Simulation summary

According to r2SCAN, Se1 Sn3 Te2 in I4/mmm (pressurized to 1 GPa) has a ΔV/V of -2.037 %.

At the r2SCAN+rVV10 level, SrTe2F10 in C2/c shows a Te–F nearest-neighbor distance of 1.92 Å and a Sr–F nearest-neighbor distance of 2.49 Å.

According to r2SCAN, the (31-1) surface of Bi4FeS7 in C2/m (ending in S over Bi, from the bulk band edges) has a conduction band minimum below the vacuum level of 3.81 eV.

At the PBEsol level, Hf2TiSiO8 in Cmm2 (-1% biaxial strain in the (001) plane) (remark: doubtful) shows an effective mass of electrons of 1.45 m_e.

At the LDA level, Br1 C1 N1 in Imm2 shows a volume of 22.0 Å3/atom.

According to r2SCAN+rVV10 with HSE06 band edges, Zn on Mg's site in zinc-blende MgSe in F-43m has an emission FWHM at 300 K for electron capture in charge state +1 of 0.40 eV.

According to r2SCAN, Mo3 Nb2 in I4/mmm has an unscreened plasma frequency of 7.06 eV, a Fermi-surface rms average of v_F of 7.76 ×10⁵ m/s, a ρ_0λ product of 8.41 ×10⁻¹⁶ Ω m², a lowest Drude plasma frequency of 6.50 eV, a highest plasma frequency ω_p in any direction of 7.32 eV and a ρλ along the most favorable axis of 7.86 ×10⁻¹⁶ Ω m².

At the r2SCAN level, Ag1 Si4 Ti4 in C2/m shows a DOS at the Fermi level of 0.47 per eV per atom.

At the r2SCAN + spin-orbit coupling level, CB electrons in tungsten telluride in Pmn2₁ (remark: The undoped crystal's own electrons and holes change the coefficient by 10 μV/K or more up to 10²⁰ per cm³ at 300 K, up to 10²⁰ at 600 K and up to 10²¹ at 900 K, and the second set's often at heavier doping and lower temperature too. Those values hang on the overlap, and on giving electrons and holes the same relaxation time. r2SCAN can close a real gap. HSE06 gives these bands no gap) shows a Seebeck coefficient at 900 K and a carrier concentration of 1e+18 cm⁻³ of -31 μV/K, a Seebeck coefficient at 900 K and a carrier concentration of 1e+19 cm⁻³ of -33 μV/K, a Seebeck coefficient at 900 K and a carrier concentration of 1e+20 cm⁻³ of -47 μV/K and a Seebeck coefficient at 900 K and a carrier concentration of 1e+21 cm⁻³ of -74 μV/K.

According to r2SCAN+rVV10, Cu1 In1 Se4 Si1 in I-4 has an E above hull of 0.0 meV atom⁻¹, a cohesive energy E_c of 3.73 eV/atom and a volumetric mass density of 5.03 g/cm3.

According to PET-MAD-S 1.6 (machine-learned potential), Ag2HgGaF6 in C2/m (remark: without LO-TO splitting) has a maximum zone-center phonon frequency (no LO-TO splitting) of 535 cm⁻¹.

At the r2SCAN level, Ni1 Pt2 Si3 Zr3 in P3m1 (at the lattice parameters of Ti₃Pt₂NiSi₃) shows an elastic stiffness constant C13 of 201.5 GPa, an elastic stiffness constant C33 of 403.8 GPa, an elastic stiffness constant C44 of 93.39 GPa, a ν_H of 0.344, an aggregate compressional wave velocity V_P of 6.478 km/s and an aggregate shear-wave velocity V_S of 3.156 km/s.

At the r2SCAN level, Ga3 Ni1 Y2 in P3m1 shows a V_zz at the Ni nucleus of 3.33 ×10²¹ V/m², an asymmetry parameter η of the Ni EFG tensor of 0.00, an absolute value of the nuclear quadrupole coupling constant of nickel of 13.1 MHz and a max. NQR freq. (Ni) of 6.53 MHz.

At the r2SCAN level, Hf2 N2 O1 in P1 shows a C11 of 381 GPa, a C12 of 148 GPa, a C13 of 148 GPa, a C22 of 370 GPa, a C23 of 152 GPa and a C33 of 373 GPa.

According to r2SCAN, Sc2(HPO3)3 in P63/m has a vibrational Helmholtz energy A_vib at 50 K of 120 meV atom⁻¹, a vibrational Helmholtz energy A_vib at 100 K of 119 meV atom⁻¹, a vibrational Helmholtz energy A_vib at 200 K of 111 meV atom⁻¹, a vibrational Helmholtz energy A_vib at 298 K of 98 meV atom⁻¹, a vibrational Helmholtz energy A_vib at 600 K of 29 meV atom⁻¹ and a vibrational Helmholtz energy A_vib at 1000 K of -110 meV atom⁻¹.

At the HSE06 level, the (001) surface of Ru5Pt4 in I4/mmm (3.8 Å film) shows a workfunction of 5.40 eV.

At the r2SCAN with HSE06 band edges level, zirconium replacing neodymium (Zr(Nd)) in beta-RbNdMo₂O₈ (remark: further charges may be stable; 4f levels left out) shows an ε(0/+) − E_v of 4.32 eV and an E_c − ε(0/+) of 0.82 eV.

At the r2SCAN with HSE06 band edges level, Pr on Cu's site in Cu6TaNbSe8 in F-43m (remark: further charges may be stable; 4f levels left out) shows an ε(+/2+) − E_v of 0.74 eV, an E_c − ε(+/2+) of 1.56 eV, an ε(0/+) − E_v of 1.65 eV and an E_c − ε(0/+) of 0.65 eV.

According to r2SCAN+rVV10, perchloronaphthalene in P2₁/c has a formation energy per atom of -0.05 eV/atom.

At the SevenNet-l3i5 (machine-learned potential) level, Ba2 Br3 H3 O3 Sr1 in R3 (uniaxial strain ε = +2% along [11-20]) shows an E_strain of 0.900 meV atom⁻¹ and a uniaxial stress (tension positive) of 0.662 GPa.

At the r2SCAN+rVV10 level, Pb1 Pu3 Rb3 Se8 in R-3m shows a calculated E_g^SOC of 0.00 eV.

At the r2SCAN+rVV10 level, Bi1 Sn2 Sr1 in P4/mmm shows a V_zz at the Sr nucleus of 1.12 ×10²¹ V/m², an asymmetry parameter η of the Sr EFG tensor of 0.00, an absolute value of the nuclear quadrupole coupling constant of strontium of 8.27 MHz, a max. NQR freq. (Sr) of 1.38 MHz, a V_zz at the Sn nucleus of 14.4 ×10²¹ V/m² and an asymmetry parameter η of the Sn EFG tensor of 0.43.

At the r2SCAN+U level, vanadium(II) oxide in Pbcm shows a maximum atomic magnetic moment μ_max of 1.98 Bohr magnetons and a spontaneous magnetization of 0.00 T.

According to r2SCAN+U, bixbyite-type chromic oxide has a total magnetic moment per atom of 1.20 μB per atom.